Computed values

We ran r²SCAN on MgZr2Ir5B2 (P4/mbm) and found that its E above hull is 34 meV per atom, its cohesive energy per atom is 6.92 eV atom⁻¹, its N(E_F) is 0.25 per eV per atom, its bare Sommerfeld coefficient is 5.9 mJ/(mol K²), its ρ_calc is 14.21 g/cm^3 and its energy of formation including the spin-orbit interaction is -0.796 eV atom⁻¹.
We ran r2SCAN, harmonic, at constant volume on Al2SiTe (I-42d) and found that its lattice specific heat at 298 K in the harmonic approximation (r2SCAN) is 88.0 J/(mol K).
We ran r²SCAN on silver(II,III) oxide (Ag3O4) (P2_1/c) and found that its E above hull is 45 meV per atom, its cohesive energy per atom is 2.95 eV atom⁻¹, its N(E_F) is 0.38 per eV per atom, its bare Sommerfeld coefficient is 6.23 mJ/(mol K²) and its ρ_calc is 7.04 g/cm^3.
We ran r2SCAN+rVV10 on Y6Sb3PSe2 (C2/m) and found that its E above hull is 35 meV per atom, its cohesive energy per atom is 5.33 eV atom⁻¹, its N(E_F) is 0.30 per eV per atom, its bare Sommerfeld coefficient is 8.6 mJ/(mol K²), its ρ_calc is 5.71 g/cm^3 and its energy of formation including the spin-orbit interaction is -1.711 eV atom⁻¹.
We ran r²SCAN on Y2Pd3Ga5 (Cmc2_1) and found that its E above hull is 33 meV per atom, its cohesive energy per atom is 4.26 eV atom⁻¹, its N(E_F) is 0.38 per eV per atom, its bare Sommerfeld coefficient is 9.1 mJ/(mol K²) and its ρ_calc is 7.83 g/cm^3.
We ran r²SCAN on Ca2InVO6 (P2_1/c) and found that its 50 K vibrational entropy is 10 J/(mol K), its 100 K vibrational entropy is 45 J/(mol K), its 200 K vibrational entropy is 129 J/(mol K), its 298 K vibrational entropy is 201 J/(mol K), its 600 K vibrational entropy is 354 J/(mol K) and its 1000 K vibrational entropy is 476 J/(mol K).
When CaHPO3·H2O (P21/c) is calculated with r2SCAN+rVV10, the constant-volume heat capacity (Cv, 50 K) is 18.9 J/(mol K), the constant-volume heat capacity (Cv, 100 K) is 54.0 J/(mol K), the constant-volume heat capacity (Cv, 200 K) is 97.2 J/(mol K), the constant-volume heat capacity (Cv, 298 K) is 124.2 J/(mol K), the constant-volume heat capacity (Cv, 600 K) is 168.3 J/(mol K) and the constant-volume heat capacity (Cv, 1000 K) is 191.7 J/(mol K).
We ran r²SCAN on Cd4OS3 (Pmn2_1) and found that its constant-volume heat capacity (Cv, 50 K) is 67.2 J/(mol K), its constant-volume heat capacity (Cv, 100 K) is 115.2 J/(mol K), its constant-volume heat capacity (Cv, 200 K) is 164.8 J/(mol K), its constant-volume heat capacity (Cv, 298 K) is 181.6 J/(mol K), its constant-volume heat capacity (Cv, 600 K) is 194.4 J/(mol K) and its constant-volume heat capacity (Cv, 1000 K) is 197.6 J/(mol K).